Calculated properties

| Crystal | Space group | System | Functional | Remark | Result |
|---|---|---|---|---|---|
| triclinic SrNi7Al6O18 | P-1, #2 | temperature: 300 | r2SCAN+U | without scattering by spins | lattice thermal conductivity along the most conductive direction at 300 K (BTE, r2SCAN+U) 5.32 W/m·K; average lattice thermal conductivity of the isotopically pure crystal at 300 K (BTE, r2SCAN+U) 4.50 W/m·K; κph,a (300 K, r2SCAN+U BTE) 4.94 W/m·K; b-axis κL at 300 K from the phonon BTE with r2SCAN+U 4.45 W/m·K; c-axis lattice thermal conductivity at 300 K from the Boltzmann transport equation with r2SCAN+U 4.26 W/m·K |
| monoclinic Rb4Cu2HgO4 | C2/m, #12 | temperature: 300 | r2SCAN+U | - | lattice thermal conductivity along the most conductive direction at 300 K (BTE, r2SCAN+U) 0.81 W/m·K; average lattice thermal conductivity of the isotopically pure crystal at 300 K (BTE, r2SCAN+U) 0.70 W/m·K; four-phonon scattering fraction for heat-carrying modes at 300 K from the Boltzmann transport equation with r2SCAN+U 13.0 %; phonon mean free path at 50% cumulative lattice thermal conductivity at 300 K (BTE, r2SCAN+U) 8.2 nm; κph,a (300 K, r2SCAN+U BTE) 0.61 W/m·K; b-axis κL at 300 K from the phonon BTE with r2SCAN+U 0.81 W/m·K |